Computed values

compound	symmetry	theory	γ [mJ/(mol K²)]
VPtHfS6	P-31m	PBEsol+DMFT	29.745
A15 SnV3	Pm-3n	PBEsol+DMFT	20.848
Rh2RuZr	P4/mmm	PBEsol+DMFT	12.316
Pd3Co	C2/m	PBEsol+DMFT	98.28